Calculated properties

At the r²SCAN level, Zr3B4 (Immm, no. 71) shows a calculated electronic band gap of 0.0 eV.
At the PBEsol level, Pb_Cd in Cd2GeAs4 (Pnma, no. 62) (sublattice concentration 1/8) shows an energy of substitution of 0.7 eV.